Within PBEsol, RhPtAl$_{2}$ [No. 139] is found to have an incompressibility of 209 GPa. Within HSE06, ThGeN [No. 11] is found to have a calculated VBM–CBM gap of 0.00 eV. Within PBEsol, Ni5Si [Pmmn] is found to have a DOS within ~0.4 eV of E$_{F}$ of 1.245 states/eV per atom, a spin polarisation of the electronic states near the Fermi level of -4.21 %, a modulus of rigidity (Hill average) of 84.65 GPa, a Hill-averaged Young's modulus of 227.1 GPa, a maximum atom-resolved spin moment of 0.060 μ_B and a Poisson's ratio from the Hill-averaged bulk and shear moduli of 0.342. Bi vacancy in SrBi2Nb2O9 [Cmc21] (in the growth that favours it most) was studied in r2SCAN with HSE06 band edges, where its formation energy in the +3 charge state with the Fermi level at the valence band maximum equals 1.74 eV, its formation energy in the +2 charge state with the Fermi level at the valence band maximum equals 1.77 eV, its formation energy in the +1 charge state with the Fermi level at the valence band maximum equals 3.06 eV, its formation energy in the 0 charge state with the Fermi level at the valence band maximum equals 5.11 eV and its formation energy in the -3 charge state with the Fermi level at the valence band maximum equals 8.49 eV. Mg$_{4}$Ta$_{6}$Mo$_{6}$InGeC$_{9}$ [No. 1] was studied in r²SCAN, where its cell volume per atom equals 13.8 Å³ per atom. CoPdAs4 [P21/c] was studied in r²SCAN, where its enthalpy of formation equals -0.25 eV/atom. Within r²SCAN, Rh$_{2}$Pt$_{9}$Cu [No. 123] is found to have a Rh-site V$_{zz}$ of 0.69 ×10²¹ V/m², an asymmetry parameter of the electric field gradient at Rh of 0.00, a Cu-site V$_{zz}$ of 0.85 ×10²¹ V/m², an asymmetry parameter of the electric field gradient at Cu of 0.00, an abs(C$_{Q}$) for Cu of 4.54 MHz and a highest NQR transition frequency for Cu of 2.27 MHz. Within r²SCAN, Mg$_{5}$Pd$_{10}$Si$_{16}$ [No. 216] is found to have an ε′(633 nm) of 11 and an imaginary permittivity ε″ at 633 nm of 22.